DFT results

At the r2SCAN with HSE06 band edges level, an antimony vacancy defect ($\mathrm{Vac_{Sb}}$) in K$_{2}$AgSb$_{3}$O$_{9}$ (Pn$\bar{3}$, #201) shows a N$_{unpaired}$ (q = +1) of 0.00, a N$_{unpaired}$ (q = -1) of 0.00 and a N$_{unpaired}$ (q = -2) of 1.

According to r2SCAN with HSE06 band edges, a fluorine-for-sulfur substitution ($\mathrm{F_{S}}$) in lisiguangite (BiCuPtS$_{3}$) (site 4a at 0.24 0.13 0.91) has a transition level ε(1+/1-) measured from the VBM of 0.93 eV and a transition level ε(1+/1-) measured down from the CBM of 0.34 eV.

At the r²SCAN level, a neutral tungsten vacancy defect ($\mathrm{Vac_{W}}$) in AgInW$_{2}$O$_{8}$ (P2/c, #13) (W-rich) shows an unrelaxed E$_{form}$ of 17.60 eV.

According to r2SCAN+rVV10 shifted to the HSE06 gap, Tl$_{2}$DyBiSe$_{4}$ (P2/m, #10) has an index of refraction at 7° to the a-axis for a wavelength of 589 nm of 3.95, a refractive index n along [010] at λ = 589 nm of 4.17 and a refractive index approximately perpendicular to (001) at a wavelength of 589 nm of 4.19.